Calculated properties

r²SCAN+rVV10 run on CuK2NbS4 (space group No. 70) finished: electron mass (along a) = 1.4 m_e, electron mass (along b) = 1.5 m_e, electron mass (along c) = 4.1 m_e